{"compound": "post-perovskite iron(III) oxide", "space_group": "Cmcm, orthorhombic", "method": "r²SCAN", "unit-cell volume (Z = 4) [Å³]": 191.9, "volume per atom [Å³]": 9.597}
{"compound": "orthorhombic K3MoO4(OH)", "space_group": "Pnma, orthorhombic", "method": "HSE06", "cell volume V [Å³]": 762.0, "number of formula units Z": 4}
{"compound": "Tl4(SeO3)(SeO4)", "space_group": "Cm", "method": "r2SCAN+rVV10", "cell volume V [Å³]": 506.0, "number of formula units Z": 2}
{"compound": "tetragonal Ti4IrCu3", "space_group": "P4mm, tetragonal", "method": "r²SCAN", "unit cell volume [Å³]": 115.5, "number of formula units Z": 1}
{"compound": "rhombohedral NiPtBr6", "space_group": "R-3, rhombohedral", "method": "BLYP", "remark": "not the ground state", "cell volume V (hexagonal axes) [Å³]": 661.0, "number of atoms in the cell": 24, "volume per atom [Å³]": 27.54}
{"compound": "tetragonal SrCa2NP", "space_group": "P4/mmm, tetragonal", "method": "mBEEF", "volume of the conventional unit cell (5 atoms) [Å³]": 114.2}
{"compound": "orthorhombic TiTaCo5Pt", "space_group": "Pmm2, orthorhombic", "method": "PET-OMat-S (machine-learned potential)", "conventional cell volume [Å³]": 99.24, "number of formula units Z": 1, "volume per atom [Å³]": 12.40}
{"compound": "trigonal Fe2Sn", "space_group": "P-3m1, trigonal", "method": "LDA", "volume of the unit cell [Å³]": 41.13, "number of atoms in the cell": 3, "volume per atom [Å³]": 13.71}
{"compound": "monoclinic Na6Si3OS8", "space_group": "P21/c, monoclinic", "method": "BLYP", "volume of the unit cell (72 atoms) [Å³]": 1736}
{"compound": "hexagonal PdBi", "space_group": "P63/mmc, hexagonal", "method": "r²SCAN", "unit cell volume [Å³]": 90.48, "number of atoms in the cell": 4}
{"compound": "tetragonal WPd6Cu", "space_group": "P4/mmm, tetragonal", "method": "r²SCAN", "unit cell volume (8 atoms) [Å³]": 116.0, "volume per atom [Å³]": 14.50}
{"compound": "rhombohedral Au2InSnSb2", "space_group": "R3m, rhombohedral", "method": "PET-OMat-S (machine-learned potential)", "cell volume (hexagonal axes, 18 atoms) [Å³]": 473.8}
{"compound": "orthorhombic YScF6", "space_group": "Pmn21, orthorhombic", "method": "r²SCAN", "volume of the conventional unit cell [Å³]": 550.1, "number of atoms in the cell": 48}
{"compound": "monoclinic PdAuAg2Si6", "space_group": "P2, monoclinic", "method": "PBEsol", "unit cell volume (Z = 1) [Å³]": 164.1}
{"compound": "ScMoO2", "space_group": "P-3", "method": "r²SCAN", "unit cell volume (Z = 6) [Å³]": 285.8}
{"compound": "Ba2Sr2S3O", "space_group": "I4/mmm", "method": "SG4", "unit-cell volume (16 atoms) [Å³]": 432.8, "volume per atom [Å³]": 27.05}